Calculated properties

## Hf-Fe-Rh compound Hf5FeRh4 in P4/mmm, No. 123
r2SCAN with spin–orbit coupling results
magnetocrystalline anisotropy K: 0.21 MJ/m³
anisotropy energy E_ani: 0.22 meV per magnetic atom

## CdCl2-type MnCl2
r2SCAN with spin–orbit coupling results
magnetocrystalline anisotropy K: -0.47 MJ/m³
anisotropy energy E_ani: -0.20 meV per magnetic atom

## calcium iron germanide CaFe3Ge2 in P63/mmc, No. 194
r2SCAN with spin–orbit coupling results
magnetocrystalline anisotropy K: 0.74 MJ/m³
anisotropy energy E_ani: 0.15 meV per magnetic atom
anisotropy field: 2.3 T
κ (magnetic hardness): 1.19
theoretical (BH)_max: 130 kJ/m³
spin magnetisation: 0.81 T

## Sr2CuF8 in P-1
r2SCAN with spin–orbit coupling results
magnetocrystalline anisotropy K: 0.019 MJ/m³
anisotropy energy E_ani: 0.0091 meV per magnetic atom
spin magnetisation: 0.08 T

## Cr-Ni-Rh compound Cr2Ni5Rh5 in C2/m, No. 12
r2SCAN with spin–orbit coupling results
magnetocrystalline anisotropy K: 1.34 MJ/m³
anisotropy energy E_ani: 0.18 meV per magnetic atom

## silver copper iron oxide AgCuFeO4 in C2/m, No. 12
r2SCAN with spin–orbit coupling results
magnetocrystalline anisotropy K: 1.44 MJ/m³
anisotropy energy E_ani: 0.74 meV per magnetic atom

## chromium ruthenium silicide CrRu5Si4 in P4/mmm, No. 123
r2SCAN with spin–orbit coupling results
magnetocrystalline anisotropy K: 0.29 MJ/m³
anisotropy energy E_ani: 0.23 meV per magnetic atom

## Co-Rh-Pd compound CoRh6Pd in C2/m, No. 12
r2SCAN with spin–orbit coupling results
magnetocrystalline anisotropy K: 0.37 MJ/m³
anisotropy energy E_ani: 0.25 meV per magnetic atom

## calcium manganese nickel arsenide Ca2MnNi4As3 in P-4m2, No. 115
r2SCAN with spin–orbit coupling results
magnetocrystalline anisotropy K: 0.072 MJ/m³
anisotropy energy E_ani: 0.072 meV per magnetic atom

## scandium magnesium chromium carbide Sc2MgCrC in P4/mmm, No. 123
r2SCAN with spin–orbit coupling results
magnetocrystalline anisotropy K: -0.28 MJ/m³
anisotropy energy E_ani: -0.15 meV per magnetic atom
spin magnetisation: 0.29 T

## Y-Mg-Co compound Y2MgCo9 in R3m, No. 160
r2SCAN with spin–orbit coupling results
magnetocrystalline anisotropy K: 3.11 MJ/m³
anisotropy energy E_ani: 0.37 meV per magnetic atom
anisotropy field: 8.4 T
κ (magnetic hardness): 2.12
theoretical (BH)_max: 173 kJ/m³
spin magnetisation: 0.93 T

## Mn4Co8GeSi3 in R-3m, No. 166
r2SCAN with spin–orbit coupling results
magnetocrystalline anisotropy K: 0.0059 MJ/m³
anisotropy energy E_ani: 0.0005 meV per magnetic atom
anisotropy field: 0.011 T
κ (magnetic hardness): 0.07
theoretical (BH)_max: 12 kJ/m³
spin magnetisation: 1.32 T

## V-Rh-In compound V2Rh3In in P4/mmm, No. 123
r2SCAN with spin–orbit coupling results
magnetocrystalline anisotropy K: 0.49 MJ/m³
anisotropy energy E_ani: 0.13 meV per magnetic atom

## barium copper manganese sulfide BaCuMnS3 in Cmcm, No. 63
r2SCAN with spin–orbit coupling results
magnetocrystalline anisotropy K: 0.12 MJ/m³
anisotropy energy E_ani: 0.092 meV per magnetic atom
anisotropy field: 0.79 T
κ (magnetic hardness): 1.02
theoretical (BH)_max: 28 kJ/m³
spin magnetisation: 0.38 T

## Sc-Nb-Fe compound ScNb3Fe8 in R3m, No. 160
r2SCAN with spin–orbit coupling results
magnetocrystalline anisotropy K: -0.49 MJ/m³
anisotropy energy E_ani: -0.063 meV per magnetic atom
spin magnetisation: 1.13 T

## Ni-Rh-Pt compound Ni5RhPt4 in P4/mmm, No. 123
r2SCAN with spin–orbit coupling results
magnetocrystalline anisotropy K: 2.74 MJ/m³
anisotropy energy E_ani: 0.37 meV per magnetic atom
anisotropy field: 11 T
κ (magnetic hardness): 2.88
theoretical (BH)_max: 82 kJ/m³
spin magnetisation: 0.64 T